First-principles data

crystal  space group  method  heat capacity at constant pressure at 300 K by r2SCAN [J/(mol K)]
IrTiSi  Pnma, no. 62  r2SCAN, quasi-harmonic to first order, at constant pressure, with the electrons' part, if any  68.7
ZrLu<sub>2</sub>O<sub>5</sub>  Cmcm, no. 63  r2SCAN, quasi-harmonic to first order, at constant pressure, with the electrons' part, if any  158.4
Cu2InAlSe4  I-4  r2SCAN, quasi-harmonic to first order, at constant pressure, with the electrons' part, if any  189.6
Ti<sub>2</sub>ScN<sub>3</sub>  P-3m1, no. 164  r2SCAN, quasi-harmonic to first order, at constant pressure, with the electrons' part, if any  112.8
Sc2CdN  Cmcm  r2SCAN, quasi-harmonic to first order, at constant pressure, with the electrons' part, if any  89.6
Zn<sub>2</sub>CdMgTe<sub>4</sub>  I-42m, no. 121  r2SCAN+rVV10, quasi-harmonic to first order, at constant pressure, with the electrons' part, if any  192.8
TiGaOF<sub>5</sub>  P1, no. 1  r2SCAN, quasi-harmonic to first order, at constant pressure, with the electrons' part, if any  161.6
GaZr<sub>4</sub>C<sub>2</sub>  Cmcm, no. 63  r2SCAN, quasi-harmonic to first order, at constant pressure, with the electrons' part, if any  152.6
Cr<sub>4</sub>SiS<sub>8</sub>  F-43m, no. 216  r2SCAN, quasi-harmonic to first order, at constant pressure, with the electrons' part, if any  282
Co<sub>4</sub>TaHf  F-43m, no. 216  r2SCAN, quasi-harmonic to first order, at constant pressure, with the electrons' part, if any  145.2
Ru7B3  P63mc  r2SCAN, quasi-harmonic to first order, at constant pressure, with the electrons' part, if any  219
Si<sub>2</sub>ON<sub>2</sub>  Cmc2<sub>1</sub>, no. 36  r2SCAN, quasi-harmonic to first order, at constant pressure, with the electrons' part, if any  68.0
Ruddlesden-Popper ZrBa<sub>2</sub>O<sub>4</sub>  -  r2SCAN, quasi-harmonic to first order, at constant pressure, with the electrons' part, if any  152.6
NiFe<sub>3</sub>P<sub>4</sub>  Pm, no. 6  r2SCAN, quasi-harmonic to first order, at constant pressure, with the electrons' part, if any  175.2
epsilon1-Cu<sub>3</sub>Ge  Pmmn, no. 59  r2SCAN, quasi-harmonic to first order, at constant pressure, with the electrons' part, if any  100.4
ZrYAs<sub>2</sub>  R-3m, no. 166  r2SCAN, quasi-harmonic to first order, at constant pressure, with the electrons' part, if any  97.2